DFT results

Within PBE+D3(BJ), rhombohedral InBNP (space group R3m) is found to have a unit cell volume (hexagonal axes, Z = 3) of 166.9 Å³.

rhombohedral MnAl2SnO6 (space group R3) was studied in MACE-MPA-0 (machine-learned potential), where its conventional cell volume (hexagonal axes, Z = 3) equals 314.5 Å³ and its volume per atom equals 10.48 Å³.

LaMgIrZn2 (space group Imm2) was studied in DFT-r2SCAN, where its unit-cell volume (Z = 2) equals 201.5 Å³.

Within DFT-r2SCAN, hexagonal AgF3 (silver trifluoride) (space group P6_122) is found to have a unit cell volume of 337.9 Å³ and a number of atoms in the cell of 24.

rhombohedral TlSmO2 (space group R-3m) was studied in DFT-r2SCAN, where its unit cell volume (hexagonal axes, 12 atoms) equals 214.9 Å³.

Within optB88-vdW, trigonal NiRhAl2 (space group P3m1) is found to have a cell volume V (Z = 1) of 55.80 Å³.

monoclinic CuFeO(PO4) (space group C2/c) was studied in r2SCAN+U, where its cell volume V (32 atoms) equals 345.6 Å³.

Within PET-MAD-S 1.6 (machine-learned potential), trigonal In5BN6 (space group P31m) is found to have a cell volume of 160.7 Å³, a number of atoms in the cell of 12 and a volume per atom of 13.39 Å³.

Within HSEsol, tetragonal MgAg7BeIn23As16Se16 (space group P-42m) is found to have a unit cell volume (64 atoms) of 1728 Å³ and a volume per atom of 27.00 Å³.

rhombohedral TaB3 (space group R-3m) was studied in DFT-r2SCAN, where its unit-cell volume (hexagonal axes) equals 235.4 Å³, its number of atoms in the cell equals 24 and its volume per atom equals 9.810 Å³.

Within DFT-PBEsol, tetragonal ScPSe (space group I4/mmm) is found to have a volume of the unit cell of 210.2 Å³ and a number of formula units Z of 4.

Within DFT-PBE, L12 AuAg3 is found to have a cell volume (Z = 1) of 71.14 Å³.